Simulation summary

a-Zn19.6In11.1Zr6.4Ga5.5O57.4 was studied in r²SCAN+rVV10 (remark: a learned potential made the glass), where its density equals 5.88 g/cm^3. Experimentally, PbO2 (P42/mnm) has a cohesive energy of 970.7 kJ/mol (standard enthalpy of atomisation at 298 K). Experimentally, PbO2 (plattnerite, P42/mnm) has a density of 9.64 g/cm³. Within DFT-r2SCAN, pyrite-type PbO2 is found to have a density of 10.28 g/cm^3, an energy relative to competing phases of 35 meV/atom, a cohesive energy of 3.76 eV per atom and a total density of states (TDOS) at EF of 0.04 per eV per atom. Experimentally, ZnCu2SiS4 (orthorhombic wurtz-stannite, Pmn21) has a density of 3.94 g/cm³ (observed). kesterite ZnCu2SiS4 (I-4, no. 82) was studied in DFT-r2SCAN, where its density equals 4.04 g/cm^3, its energy relative to competing phases equals -18 meV/atom and its cohesive energy equals 3.90 eV per atom. Within DFT-r2SCAN, Sr5La2Pd17 (P3m1) is found to have a density of 8.87 g/cm^3, an energy relative to competing phases of 18 meV/atom, a cohesive energy of 4.28 eV per atom and a total density of states (TDOS) at EF of 0.35 per eV per atom.